First-principles data

DFT-r2SCAN predicts that orthorhombic In₃PdLa₂ (#25) has an interband ε2 (0.5 eV) of 38, an interband ε2 (0.75 eV) of 29, an interband ε2 (1 eV) of 23, an interband ε2 (1.25 eV) of 26, an interband ε2 (1.5 eV) of 24 and an interband ε2 (2 eV) of 17.